First-principles data

zinc oxide [P4$_2$/mnm]
functional: DFT (r2SCAN)
O quadrupolar coupling magnitude: 0.839 MHz
O NQR frequency ν$_{NQR}$ (highest line): 0.236 MHz

CaAc2InN [P4/mmm]
functional: r2SCAN+rVV10
N quadrupolar coupling magnitude: 0.985 MHz
N NQR frequency ν$_{NQR}$ (highest line): 0.738 MHz

Al$_2$La$_3$Pd$_6$ [Im$\bar{3}$m]
functional: DFT (r2SCAN)
Pd quadrupolar coupling magnitude: 176 MHz
Pd NQR frequency ν$_{NQR}$ (highest line): 49.0 MHz
aluminum electric field gradient (V$_{zz}$): 1.51 ×10²¹ V/m²
η$_Q$(Al): 0.00
Al quadrupolar coupling magnitude: 5.36 MHz
Al NQR frequency ν$_{NQR}$ (highest line): 1.61 MHz